Calculated properties

| formula | space group | system | functional | remark | result |
|---|---|---|---|---|---|
| orthorhombic Sr₄Pd₃Au | No. 25 | - | r2SCAN | - | nearest neighbours (Pd–Pd) 2.82 Å; nearest neighbours (Pd–Au) 2.83 Å; nearest neighbours (Sr–Pd) 3.17 Å; nearest neighbours (Sr–Au) 3.22 Å |
| Pt3Se4Te2 | R3 | Sb substituting for Te (site 2 of 2), 1 in 8 | rev-vdW-DF2 | - | density of states within about 0.4 eV of the Fermi level 0.350 states/eV per atom |
| orthorhombic Ca₃Zn₂In₃ | No. 63 | - | r2SCAN | - | mean Bader basin volume (Ca) 15.9 Å³; mean Bader basin volume (Zn) 25.1 Å³; mean Bader basin volume (In) 35.6 Å³ |
| Pt2GaSn | P-6m2 | - | r2SCAN | - | volume 19 Å³/atom |
| trigonal Li₂Ag₄Te₃ | No. 164 | (0001) surface plane | r2SCAN+D4 | - | surface energy 0.2 J/m2 |
| Ni12Al3As | P4/mmm | - | r2SCAN | - | states at the Fermi level 0.50 per eV per atom |
| tetragonal Rh₈Co | No. 139 | at a pressure of 8 GPa | PBEsol | doubtful: the cells may be in different spin or electronic states, so their differences needn't come from the stated change | change in volume -2.196 % |
| monoclinic Pa₂N₃Cl | No. 12 | - | r2SCAN+rVV10 | - | electrons per atom (filled shells, Cl 3p) 5.3; band centre from the valence band top (filled shells, Cl 3p) -3.72 eV |
| orthorhombic Ba₂Br₅ | No. 72 | under biaxial strain of -1.5% in the (001) plane | PBEsol | - | lowest optical phonon at the zone centre (negative if imaginary) 46.38 cm⁻¹ |
| Ba3In2Ge2 | Immm | - | r2SCAN | - | bulk modulus 34 GPa |
| rhombohedral W₂Se₃S | No. 160 | temperature: 300 | Boltzmann equation in r2SCAN+rVV10 | - | mean lattice thermal conductivity in r2SCAN with dispersion forces at 300 K 49.9 W/(m K); mean width of the phonons, as a share of their frequency, at 300 K by the Boltzmann equation in r2SCAN 0.20 %; share of the lattice thermal conductivity that is tunnelling between modes at 300 K by the Boltzmann equation in r2SCAN 0.21 % |
| monoclinic Au₄GaSn₂Sb | No. 10 | - | r2SCAN | - | nearest neighbours (Au–Ga) 2.71 Å; nearest neighbours (Au–Sn) 2.80 Å; nearest neighbours (Au–Sb) 2.81 Å |
| Y2TaReB8 | Pmc21 | - | r2SCAN | - | density 8.21 g/cm³; energy above competing phases -3 meV/atom; cohesive energy 6.82 eV/atom |
| rhombohedral Tl₃CeY₃Se₈ | No. 166 | - | r2SCAN+rVV10 | - | mean Bader charge (Tl) 0.59 e; mean Bader charge (Ce) 1.84 e; mean Bader charge (Y) 1.95 e; mean Bader charge (Se) -1.18 e |
| Sc6Pt5Zn | Immm | - | r2SCAN | - | resistivity times mean free path along worst axis 18.3 ×10⁻¹⁶ Ω m² |
| tetragonal Sc₃Mo₄ | No. 139 | - | PBEsol | - | volume 18 Å³/atom |